Calculated properties

isotropic Eliashberg theory in r2SCAN run on Zr4ScN4 (No. 87) finished: superconducting temperature by isotropic Eliashberg theory = 10.7 K
isotropic Eliashberg theory in r2SCAN run on Pt2Ge (I4/mmm) finished: superconducting temperature by isotropic Eliashberg theory = 0.0 K
isotropic Eliashberg theory in PBEsol run on Al7Ti (No. 123) finished: superconducting temperature by isotropic Eliashberg theory = 4.9 K
isotropic Eliashberg theory in r2SCAN run on alpha-Zr5Si4 finished: superconducting temperature by isotropic Eliashberg theory = 0.2 K